## ordered Sr₀.₅Ca₀.₅In₂O₄ (R3m)
r2SCAN results
phonon cutoff frequency: 633 cm-1
frequency of the uppermost LO branch as q → 0: 633 cm-1
average phonon frequency: 304 cm-1
Debye temperature ΘD based on the mean phonon frequency ⟨ω⟩: 583 K
largest phonon DOS gap: 24 cm-1
E_ZPE: 56.6 meV/atom

## Na3SbO3 (I-43m), F on O's site
r²SCAN with HSE06 band edges results
no. of unpaired electrons for defect charge +1: 0.00
no. of unpaired electrons for defect charge 0: 1
no. of unpaired electrons for defect charge -1: 0.00